DFT results

Task: estimate the r2SCAN result for orthorhombic SrIrO₄ [Cmc2₁].
Answer: ratio of bulk to shear moduli (K/G) 2.41, speed of sound (longitudinal) 4.92 km s⁻¹, shear wave velocity 2.54 km s⁻¹, Debye velocity 2.85 km s⁻¹, Debye temperature θ_D 358 K and minimum lattice thermal conductivity 1.0 W/m·K

Q: What does r2SCAN give for tetragonal MnCoZn₂ [I4/mmm]?
A: The ratio of bulk to shear moduli (K/G) is 1.85, the speed of sound (longitudinal) is 5.08 km s⁻¹, the shear wave velocity is 2.85 km s⁻¹, the Debye velocity is 3.17 km s⁻¹, the Debye temperature θ_D is 403 K and the minimum lattice thermal conductivity is 1.1 W/m·K.